DFT results

PET-OMat-S (machine-learned potential) gives La3NTeSe [P21/m] a cell volume of 371.9 Å³ and a number of atoms in the cell of 12.